Simulation summary

crystal  space group  case  method  remark  result  experiment
trigonal NiRhSn2  P-3m1, No. 164  -  r2SCAN  -  DOS(E_F) 0.43 per eV per atom  -
monoclinic ScGaAl2S6  C2/c, No. 15  -  r2SCAN  -  magnitude of e²qQ/h at the Ga site 32.1 MHz; highest-frequency Ga NQR line 16.2 MHz; zz component of the Al electric-field-gradient tensor in its principal axis system -0.71 ×10²¹ V/m²; asymmetry parameter of the electric field gradient at Al 0.74; magnitude of e²qQ/h at the Al site 2.50 MHz; highest-frequency Al NQR line 0.691 MHz  -
orthorhombic Rb2LiPS4  Fddd, No. 70  -  r2SCAN+rVV10  -  E_above_hull 47 meV/atom; atomisation energy per atom 3.53 eV/atom; mass density 2.61 g/cm3  -
LaTaO4  I41/a  at 15 GPa  PBEsol  -  harmonic average of the effective mass of holes over crystal directions 2.039 m0  -
orthorhombic Mg3CdSe4  Cmmm, No. 65  -  PBEsol  -  min. optical phonon freq. at Γ (imag. as negative) 56.29 cm-1  -
Ba3SbP  P21/c  -  r2SCAN+rVV10  -  electron mass 4° off the [101] direction 0.75 m0; electron mass 6° off the [10−1] direction 1.0 m0; electron effective mass m_e* along the b direction 1.9 m0  -
RuCo4  I4/m  -  BEEF-vdW  doubtful: it includes the strain energy of another functional's geometry  enthalpy of formation 0.19 eV/atom  -
rock-salt MgS  Fm-3m  -  r2SCAN  -  enthalpy of formation -1.69 eV/atom  formation enthalpy -1.793 eV/atom (298.15 K)
Sr2ZrPdO6  Fm-3m  -  MACE-MPA-0 (machine-learned potential)  -  modulus of rigidity (Hill average) 65.22 GPa; Hill-averaged Young's modulus 169.1 GPa; single-crystal elastic constant C11 264.9 GPa; single-crystal elastic constant C12 74.97 GPa; single-crystal elastic constant C44 50.51 GPa; Poisson's ratio ν_H in the Hill approximation 0.296  -
hexagonal EuNi2Ga  P63/mmc, No. 194  -  HISS  -  magnetization M 1.83 μB per atom  -
tetragonal TiAgGe2  P4/nmm, No. 129  -  r2SCAN  -  single-crystal elastic constant C33 155.8 GPa; single-crystal elastic constant C44 59.80 GPa; Poisson's ratio ν_H in the Hill approximation 0.286; aggregate compressional wave velocity V_P 5.027 km/s; polycrystalline transverse sound velocity 2.750 km/s; Debye temperature derived from elastic moduli 358.2 K  -
a-Al2O3 with a largely disordered PdZr overlayer, interfacial oxygen 7 nm⁻²  -  -  r2SCAN  a learned potential made the glass  work function of the separated electrode 4.377 eV  -